1. rhombohedral NbS₂Se₂W [R3m, #160]: PBEsol+DMFT Sommerfeld parameter γ 7.590 mJ/(mol K²)
2. orthorhombic Ru₂Si₄Ti₃V [Amm2, #38], -1.5% uniaxial strain parallel to [010]: PBEsol+DMFT Sommerfeld parameter γ 41.11 mJ/(mol K²)
3. monoclinic CoMnSi₂ [P2₁, #4]: PBEsol+DMFT Sommerfeld parameter γ 8.252 mJ/(mol K²)
4. tetragonal Te₂V₅ [I4/mmm, #139], in the unit cell of Ta₅Te₂: PBEsol+DMFT Sommerfeld parameter γ 33.607 mJ/(mol K²)